Ga3Ir4NiY2 (P-4m2, No. 115) by r²SCAN -> resistivity × MFP, worst axis 39.8 ×10⁻¹⁶ Ω m², current spin polarisation P 13 %